Task: estimate the r2SCAN meta-GGA result for epsilon-Lu₂S₃ (300 K).
Answer: lattice thermal conductivity along the a axis within a single 100 nm grain 2.9 W/m·K, intragranular κ_lat along the b axis (grain size 100 nm) 2.9 W/m·K and c-axis lattice thermal conductivity of a single 100 nm grain 3.6 W/m·K

Q: What does r2SCAN meta-GGA give for ZnCuYAs₂ (space group P3m1, #156) (300 K)?
A: The lattice thermal conductivity along the a axis within a single 100 nm grain is 2.9 W/m·K, the intragranular κ_lat along the b axis (grain size 100 nm) is 2.9 W/m·K and the c-axis lattice thermal conductivity of a single 100 nm grain is 1.1 W/m·K.

Q: What does r2SCAN meta-GGA give for IrPTe (space group Pbca, #61) (600 K)?
A: The lattice thermal conductivity along the a axis within a single 100 nm grain is 7.9 W/m·K, the intragranular κ_lat along the b axis (grain size 100 nm) is 8.2 W/m·K and the c-axis lattice thermal conductivity of a single 100 nm grain is 5.2 W/m·K.

Q: What does r²SCAN+U give for Ta₃TiO₆ (space group R-3, #148) (300 K)?
A: The lattice thermal conductivity along the a axis within a single 100 nm grain is 4.5 W/m·K, the intragranular κ_lat along the b axis (grain size 100 nm) is 4.5 W/m·K and the c-axis lattice thermal conductivity of a single 100 nm grain is 5.9 W/m·K.